Computed values

Compound & Space group & Case & Functional & Remark & Result & observed \\
\hline
Ag7TaS6 & Pc & W at the Ta position (W_Ta) & r2SCAN with HSE06 band edges & further charges may be stable & PL band width W(300 K) for hole capture by the 0 state 0.26 eV & - \\
ScHAt2 & P63/mmc & - & rVV10 & - & enthalpy of formation -0.93 eV/atom & - \\
LuCoGe & Pnma & - & r2SCAN & - & lutetium 5d density of states at the Fermi energy per eV per lutetium atom 0.31; lutetium 4f density of states at the Fermi energy per eV per lutetium atom 0.003; cobalt 3d density of states at the Fermi energy per eV per cobalt atom 0.51; germanium 4s density of states at the Fermi energy per eV per germanium atom 0.014; germanium 4p density of states at the Fermi energy per eV per germanium atom 0.18 & - \\
amorphous As43S57 & - & - & r2SCAN+rVV10 & a learned potential made the glass & ρ 3.121 g/cc; Young's modulus 14.521 GPa; mean number of nearest neighbours 2.427; mean nearest-neighbour bond distance 2.294 angstrom; formation energy -0.064 eV/atom & - \\
InGaAl6N8 & P3m1 & - & vdW-DF3-opt2 & - & electron band mass 0.36 mₑ & - \\
KReO4 & I41/a & at 300 K & r2SCAN & - & phonon thermal conductivity 0.93 W/m-K; lattice thermal conductivity including grain-boundary scattering (100 nm grains) 0.82 W/m-K; lattice component of thermal diffusivity 0.50 mm²/s; volumetric specific heat at constant volume 1.87 MJ/(m³ K) & - \\
Ba2Ge2Se5 & Pnma & - & r2SCAN+rVV10 & - & formation energy relative to the convex hull 0.0 meV/atom; E_coh 4.21 eV/atom; mass density 5.11 g/cc & Ba2Ge2Se5 (orthorhombic): density 5.113 g/cm³ (calculated from X-ray cell) \\
TiNbSe4 & P-3m1 & - & r2SCAN+D3(BJ) & - & mean atomic volume 21.8 A^3/atom & - \\
ZrTi2Ni4As4 & Pm & holes & r2SCAN + spin-orbit coupling & The undoped crystal's own electrons and holes change the coefficient by 10 μV/K or more up to 10²¹ per cm³ at 300 K, up to 10²¹ at 600 K and up to 10²¹ at 900 K, and the second set's often at heavier doping and lower temperature too. Those values, of which some even have their sign reversed, hang on the overlap, and on giving electrons and holes the same relaxation time. r2SCAN can close a real gap. HSE06 gives these bands no gap & Seebeck coefficient (1e+18 cm⁻³ doping, 300 K) -2 uV/K; Seebeck coefficient (1e+19 cm⁻³ doping, 300 K) -1 uV/K; Seebeck coefficient (1e+20 cm⁻³ doping, 300 K) 4 uV/K; Seebeck coefficient (1e+21 cm⁻³ doping, 300 K) 27 uV/K & - \\
Cs8TlPb6BiO12 & P1 & - & HSE06 & - & calculated band gap including spin-orbit coupling 1.79 eV; mass density 6.19 g/cc; decomposition energy ΔE_d (compound minus competing phases) 4 meV/atom & - \\
PdAgZn4 & C2/m & - & r2SCAN & - & Bader volume averaged over Pd sites 17.5 Å^3; Bader volume averaged over Ag sites 17.4 Å^3; Bader volume averaged over Zn sites 13.0 Å^3 & - \\
Na5ReO6 & C2/m & - & r2SCAN & - & rms displacement of Na along the a axis at 298 K 0.133 angstrom; rms displacement of Na along the b axis at 298 K 0.100 angstrom; u_rms of Na along c at 298 K 0.133 angstrom; rms displacement of Re along the a axis at 298 K 0.064 angstrom; rms displacement of Re along the b axis at 298 K 0.065 angstrom; u_rms of Re along c at 298 K 0.068 angstrom & - \\
Bi3InS6 & R3m & - & r2SCAN+rVV10 & - & mass density 6.16 g/cc; decomposition energy ΔE_d (compound minus competing phases) 42 meV/atom; E_coh 3.35 eV/atom & - \\
Co2PoO3Cl2 & P21/m & - & r2SCAN+U+rVV10 & - & electron effective mass along an axis tilted 21 degrees from [101] 5.5 mₑ; electron m* (∥ b) 5.5 mₑ; electron effective mass along an axis tilted 4 degrees from [10−1] 15 mₑ & - \\
NaAlS2 & C2/c & - & PBEsol & - & electron band mass 0.27 mₑ & - \\
Sc3GaN4 & I4/mmm & at 2.5 gigapascals & PET-OMat-S+D3(BJ) (machine-learned potential) & without LO-TO splitting & highest phonon wavenumber at q = 0 (without LO–TO splitting) 585 1/cm & - \\